DFT results

| Formula | Space group | System | Functional | Result | expt. |
|---|---|---|---|---|---|
| CrTiGeO6 | P4_2nm, #102 | - | HSE06 hybrid DFT | maximum absolute local magnetic moment on Cr (atomic-sphere integration) 1.73 μ_B | - |
| Ta3CS3 | P2_1/m, #11 | - | r2SCAN meta-GGA | ωp 2.98 eV; Fermi velocity vF (rms) 4.60 ×10⁵ m/s; resistivity–mean free path product (ρλ) 28.8 ×10⁻¹⁶ Ω m²; lowest Drude plasma frequency 1.16 eV; maximum plasma energy ħω_p 4.86 eV; ρλ along the most favorable axis 11.8 ×10⁻¹⁶ Ω m² | - |
| BaIrO2 | Cmcm, #63 | - | r2SCAN meta-GGA | PDOS(EF) of barium 5d orbitals per eV per atom of Ba 0.030; PDOS(EF) of iridium 5d orbitals per eV per atom of Ir 0.56; PDOS(EF) of oxygen 2p orbitals per eV per atom of O 0.15 | - |
| La2IrGa3 | Fmmm, #69 | - | r2SCAN meta-GGA | Re εr at 633 nm wavelength -2.8; imaginary permittivity ε″ at 633 nm 11 | - |
| TiNbPtAl | Pmmm | - | r2SCAN meta-GGA | per-atom electron population of the occupied Ti(3d) states 2.8; DOS-weighted average of E − EF over occupied Ti 3d states -1.86 eV; per-atom electron population of the occupied Nb(4d) states 4.5; DOS-weighted average of E − EF over occupied Nb 4d states -2.08 eV; per-atom electron population of the occupied Pt(5d) states 8.9; DOS-weighted average of E − EF over occupied Pt 5d states -4.07 eV | - |
| wurtzite ZnSe | P63mc | -1.5% uniaxial strain along [11-20] | DFT (PBEsol) | directionally averaged hole effective mass (harmonic mean) 0.265 m₀; strain energy per atom 1.250 meV per atom; uniaxial tensile stress (negative in compression) -1.200 GPa | unstrained ZnSe (F-43m): hole mass = 0.6 m_e (density-of-states) |
| Ba2SrNb2O8 | R-3m, #166 | - | HSE06+BSE | binding energy of the first direct exciton 1.014 eV; E_opt (first bright exciton) 5.083 eV; refractive index at 589 nm including excitonic effects 1.983 | - |
| NiCuTe | F-43m, #216 | -2% isotropic strain within the (001) plane | PET-OMat-S (machine-learned potential) | strain energy per atom 2.686 meV per atom; ⟨σ∥⟩ (tension positive) -1.239 GPa | - |
| SrSnS3 | Pnma, #62 | - | HSE06 + SOC | Seebeck coefficient S of the undoped material at 900 K -202 μV/K | - |
| MgNiFeRuO6 | R3, #146 | - | r2SCAN+U | calculated energy gap 1.01 eV | - |
| Tl2PbZrS4 | C2/c, #15 | free holes | HSE06 + SOC | S at carrier concentration 1e+18 cm⁻³ and T = 900 K 536 μV/K; S at carrier concentration 1e+19 cm⁻³ and T = 900 K 341 μV/K; S at carrier concentration 1e+20 cm⁻³ and T = 900 K 171 μV/K; S at carrier concentration 1e+21 cm⁻³ and T = 900 K 84 μV/K | - |
| Sc3ZrAl8 | R3m | (0001) surface, ending in Sc over Al, Sc, 3 Al and Sc | r2SCAN meta-GGA | electron work function 3.59 eV | - |
| Mg3PtAu2 | P4/mmm, #123 | (101) surface, t_film = 9.1 Å | BLYP | electron work function 3.21 eV | - |
| CaFe4Ga8 | I4/mmm, #139 | - | r2SCAN meta-GGA | ΔHf -0.19 eV per atom | - |
| BaCu(SeO3)2 | P21/c | - | r2SCAN and HSE06 | static εr 8.4 | - |
| BaScP2O8 | P-3m1, #164 | - | GAM | density of states N(E) averaged over approximately EF ± 0.4 eV 0.719 states/eV per atom | - |